Simulation summary

r2SCAN with HSE06 band edges predicts that Mn on Ti's site in BaTiO3 in Amm2 (remark: By its imaginary polar vibration the perfect crystal would distort at 0 K, and these numbers are for the undistorted form) has a number of unpaired electrons in the +3 charge state of 2, a number of unpaired electrons in the +2 charge state of 1, a number of unpaired electrons in the +1 charge state of 2, a number of unpaired electrons in the 0 charge state of 3, a number of unpaired electrons in the -1 charge state of 4 and a number of unpaired electrons in the -2 charge state of 5. r2SCAN with HSE06 band edges gives the V_Na defect in KNaNdTaO5 in P4/nmm a number of unpaired electrons in the +3 charge state of 2, a number of unpaired electrons in the +2 charge state of 1, a number of unpaired electrons in the +1 charge state of 0.00, a number of unpaired electrons in the 0 charge state of 1 and a number of unpaired electrons in the -1 charge state of 0.00. r2SCAN with HSE06 band edges gives La on Ba's site in Ba2TiSnO6 in Fm-3m (remark: further charges may be stable) a number of unpaired electrons in the +1 charge state of 0.00 and a number of unpaired electrons in the 0 charge state of 1. r2SCAN with HSE06 band edges gives P on Se's site in FeSbSe in P21/c a number of unpaired electrons in the 0 charge state of 1 and a number of unpaired electrons in the -1 charge state of 0.00.